Computed values

Task: estimate the r2SCAN result for amorphous Co50Fe21Zr17Nb12 (remark: a learned potential made the glass).
Answer: vibrational entropy at 300 K 3.91 k_B per atom and zero-point energy 32.5 meV/atom

Task: estimate the r2SCAN result for SrCaGa4O8 (space group Imm2).
Answer: vibrational entropy (50 K) 27 J/(mol K), vibrational entropy (100 K) 88 J/(mol K), vibrational entropy (200 K) 207 J/(mol K), vibrational entropy (298 K) 304 J/(mol K), vibrational entropy (600 K) 514 J/(mol K) and vibrational entropy (1000 K) 683 J/(mol K)

Q: What does r²SCAN+rVV10, harmonic give for AgZnGaSe3 (space group Cm, #8)?
A: The ratio of the lowest phonon gap's upper edge to its lower (1 if there is no gap) by r2SCAN is 1, the zero-point energy by r2SCAN is 26.9 meV per atom and the vibrational entropy at 298 K by r2SCAN is 236.4 J/(mol K).

Q: What does PBEsol+DMFT give for Mo2AuC (space group P63/mmc)?
A: The electronic heat capacity coefficient γ is 6.468 mJ/(mol K²).

Task: estimate the r2SCAN result for Sc2TeS (space group P6_3/mmc, #194).
Answer: energy above hull 0.0 meV/atom, cohesive energy 5.08 eV/atom, states at Fermi level 0.31 per eV per atom, unenhanced Sommerfeld coefficient 2.92 mJ/(mol K²), density 4.93 g/cm³ and formation energy with spin-orbit coupling -1.754 eV/atom

Task: estimate the PBEsol with spin–orbit coupling result for hafnium metal (Hf) (space group P6/mmm, #191).
Answer: superconducting gap 0.046 meV, London penetration depth 63 nm, coherence length 1300 nm, Sommerfeld coefficient with phonon enhancement 2.4 mJ/(K² mol of formula units), states of both spins at Fermi level 0.71 per eV per atom and plasma energy 3.7 eV
Experimentally, Hf (α, A3, P63/mmc) has a Sommerfeld coefficient of 2.21 mJ/(mol K²).

Task: estimate the r2SCAN result for La4ZnC (space group C2/c, #15).
Answer: energy above hull 95 meV/atom, cohesive energy 4.27 eV/atom, states at Fermi level 0.86 per eV per atom, unenhanced Sommerfeld coefficient 12.18 mJ/(mol K²) and density 5.88 g/cm³

Task: estimate the r²SCAN+U result for CoV5O12 (space group P1).
Answer: isochoric heat capacity (50 K) 54 J/(mol K), isochoric heat capacity (100 K) 146 J/(mol K), isochoric heat capacity (200 K) 266 J/(mol K), isochoric heat capacity (298 K) 331 J/(mol K), isochoric heat capacity (600 K) 409 J/(mol K) and isochoric heat capacity (1000 K) 434 J/(mol K)